Simulation summary

* Sb2Ti5Zn (I4/mcm): PET-OMAD-S (machine-learned potential) (remark: without LO-TO splitting) top zone-centre optical mode 330 cm^-1
* CrS2, two-dimensional structure: PBEsol (remark: not the ground state; without LO-TO splitting) top zone-centre optical mode 327 cm^-1
* ZnSiN2 (R-3m): PBEsol (remark: without LO-TO splitting) top zone-centre optical mode 725 cm^-1
* CrPt12Zn3 (P4/mmm): PBEsol (remark: without LO-TO splitting) top zone-centre optical mode 226 cm^-1
* AuGeSb (P213): r²SCAN (remark: without LO-TO splitting) top zone-centre optical mode 200 cm^-1
* Ca3Cu2O5 (Immm): r²SCAN (remark: without LO-TO splitting) top zone-centre optical mode 638 cm^-1
* Ta4Ti (R-3m), (0001)-plane biaxial strain: -1.2%: PET-OMAD-S (machine-learned potential) (remark: without LO-TO splitting) top zone-centre optical mode 198 cm^-1
* AgGa2LiTe4 (I-4), +1.2% strain applied along the [110] axis: PBEsol (remark: without LO-TO splitting) top zone-centre optical mode 323 cm^-1